r²SCAN predicts that Ca₄Rh₂Ag (I4/mmm, #139) has a unit cell volume (14 atoms) of 339.9 Å³ and a volume per atom of 24.28 Å³.

PBE gives potassium tetrafluorogallate (KGaF₄) (I4̄m2, #119) a cell volume V of 208.1 Å³ and a number of atoms in the cell of 12.